Computed values

Mn6SbO12 (R-3, #148) by r2SCAN+U => hull distance 64 meV atom⁻¹, DOS at E_F 0.20 per eV per atom, bare linear specific-heat coefficient γ_b 8.9 mJ/(mol K²), ρ_calc 5.35 g/cm3, E_form (SOC) -1.863 eV atom⁻¹